First-principles data

| formula | space group | case | functional | remark | result |
|---|---|---|---|---|---|
| ordered Sc0.5Ga0.5N | No. 156 | +3% biaxial strain in the (0001) plane | DFT (PBE) | - | strain energy per atom 15.43 meV/atom; mean in-plane stress (negative in compression) 5.925 GPa |
| SiGe | P-6m2 | +3.6% biaxial strain in the (0001) plane, other dimensions held | GFN1-xTB (tight binding) | - | strain energy per atom 30.06 meV/atom; mean in-plane stress (negative in compression) 5.099 GPa |
| Mg2Si | Fm-3m | -1.6% biaxial strain in the (001) plane | PET-MAD-S 1.6+D3(BJ) (machine-learned potential) | - | strain energy per atom 5.053 meV/atom; mean in-plane stress (negative in compression) -2.498 GPa |
| rocksalt barium monoselenide | No. 225 | -1% uniaxial strain along [111] | PET-OMat-S (machine-learned potential) | - | strain energy per atom 0.477 meV/atom; longitudinal stress in uniaxial tension (+) or compression (−) -0.396 GPa |
| B2 cobalt monoaluminide | No. 221 | +0.8% biaxial strain in the (001) plane | EAM (force field) | - | strain energy per atom 0.269 meV/atom; mean in-plane stress (negative in compression) 0.429 GPa |
| zincblende aluminium arsenide | No. 216 | -1.5% biaxial strain in the (001) plane | MACE-MPA-0 (machine-learned potential) | - | strain energy per atom 3.271 meV/atom; mean in-plane stress (negative in compression) -1.495 GPa |
| GaAlSb2 | P-4m2 | +2.25% biaxial strain in the (001) plane | PET-OMat-S+D3(BJ) (machine-learned potential) | - | strain energy per atom 6.865 meV/atom; mean in-plane stress (negative in compression) 1.675 GPa |
| ordered Ga0.5Al0.5N | No. 123 | -1.5% uniaxial strain along [110] | PET-OMat-S (machine-learned potential) | - | strain energy per atom 1.643 meV/atom; longitudinal stress in uniaxial tension (+) or compression (−) -3.944 GPa |
| AlBP2 | P3m1 | -1.5% uniaxial strain along [1-100] | PET-OMat-S (machine-learned potential) | - | strain energy per atom 1.762 meV/atom; longitudinal stress in uniaxial tension (+) or compression (−) -2.380 GPa |
| Si2CGe | No. 156 | +3% biaxial strain in the (0001) plane | DFT (PBE) | doubtful | strain energy per atom 18.45 meV/atom |
| zinc-blende BeSe | F-43m | +1.5% uniaxial strain along [111] | PET-OMAD-S+D3(BJ) (machine-learned potential) | - | strain energy per atom 1.744 meV/atom; longitudinal stress in uniaxial tension (+) or compression (−) 2.311 GPa |
| beta-trilithium nitride | - | +1.5% biaxial strain in the (10-10) plane | DFT (LDA) | - | strain energy per atom 1.538 meV/atom; mean in-plane stress (negative in compression) 2.512 GPa |
| boron nitride | No. 42 | +1.5% biaxial strain in the (010) plane | GFN1-xTB (tight binding) | - | strain energy per atom 13.37 meV/atom; mean in-plane stress (negative in compression) 14.86 GPa |
| Hg6ZnSeTe6 | No. 160 | -1% biaxial strain in the (0001) plane | Stillinger-Weber (force field) | - | strain energy per atom 1.503 meV/atom; mean in-plane stress (negative in compression) -0.761 GPa |
| ZnTe | F-43m | +2% uniaxial strain along [111] | PET-MAD-S 1.6 (machine-learned potential) | - | strain energy per atom 2.904 meV/atom; longitudinal stress in uniaxial tension (+) or compression (−) 1.574 GPa |
| calcium carbodiimide | No. 166 | +0.75% biaxial strain in the (0001) plane | PET-MAD-S 1.6 (machine-learned potential) | - | strain energy per atom 0.491 meV/atom; mean in-plane stress (negative in compression) 0.691 GPa |
| InGaPAs | P3m1 | -3% uniaxial strain along [0001], other dimensions held | DFT (PBE) | - | strain energy per atom 9.814 meV/atom; longitudinal stress in uniaxial tension (+) or compression (−) -4.187 GPa |
| face-centered cubic iridium | - | +2.25% shear strain between [001] and [110] | MEAM (force field) | - | strain energy per atom 6.028 meV/atom; shear stress σ_s 6.065 GPa |
| cubic barium difluoride | No. 225 | +2.4% uniaxial strain along [001], other dimensions held | WC | - | strain energy per atom 3.241 meV/atom; longitudinal stress in uniaxial tension (+) or compression (−) 2.168 GPa |
| metallic silver | No. 225 | +1.5% biaxial strain in the (001) plane | EAM (force field) | - | strain energy per atom 1.631 meV/atom; mean in-plane stress (negative in compression) 0.959 GPa |
| ordered HfS0.5Se1.5 | No. 156 | +2% biaxial strain in the (0001) plane, other dimensions held | PBE+D3(BJ) | - | strain energy per atom 8.350 meV/atom; mean in-plane stress (negative in compression) 2.804 GPa |
| NiB | Cmcm | -3.6% biaxial strain in the (100) plane, other dimensions held | CHGNet 0.3.0 (machine-learned potential) | - | strain energy per atom 40.23 meV/atom; mean in-plane stress (negative in compression) -26.14 GPa |
| zinc-blende GaAs | F-43m | -1.5% uniaxial strain along [001] | PET-OMAD-S+D3(BJ) (machine-learned potential) | - | strain energy per atom 0.985 meV/atom; longitudinal stress in uniaxial tension (+) or compression (−) -0.960 GPa |
| InGa2Al3P6 | Cm | +1.6% uniaxial strain along [001], other dimensions held | GFN1-xTB (tight binding) | - | strain energy per atom 1.806 meV/atom; longitudinal stress in uniaxial tension (+) or compression (−) 1.604 GPa |
| ordered Hf0.5Zr0.5O2 | No. 115 | +1.6% uniaxial strain along [110] | DFT (PBE) | - | strain energy per atom 3.490 meV/atom; longitudinal stress in uniaxial tension (+) or compression (−) 6.413 GPa |
| zincblende carborundum | - | +3% uniaxial strain along [111] | vdW-DF-cx | - | strain energy per atom 14.99 meV/atom; longitudinal stress in uniaxial tension (+) or compression (−) 14.77 GPa |
| fluorite-type AuIn2 | - | +3% biaxial strain in the (111) plane, other dimensions held | DFT (r2SCAN) | doubtful | strain energy per atom 17.22 meV/atom |
| periclase (magnesium monoxide) | - | +1.2% biaxial strain in the (001) plane | rigid-ion Morse (force field) | - | strain energy per atom 2.637 meV/atom; mean in-plane stress (negative in compression) 3.582 GPa |
| TiSiC2 | No. 115 | -1% biaxial strain in the (110) plane | MACE-MPA-0 (machine-learned potential) | - | strain energy per atom 1.158 meV/atom; mean in-plane stress (negative in compression) -1.604 GPa |
| SnGe | F-43m | -1.6% biaxial strain in the (001) plane | GFN1-xTB (tight binding) | - | strain energy per atom 3.179 meV/atom; mean in-plane stress (negative in compression) -1.149 GPa |
| rocksalt columbium carbide | - | +0.8% biaxial strain in the (111) plane | MEAM (force field) | - | strain energy per atom 2.890 meV/atom; mean in-plane stress (negative in compression) 4.838 GPa |
| MnFeBr4 | - | two-dimensional crystal, +1% uniaxial strain in its plane, at right angles to a shortest lattice vector | MACE-MPA-0 (machine-learned potential) | - | strain energy per atom 0.353 meV/atom; uniaxial membrane stress (negative in compression) 0.265 N/m |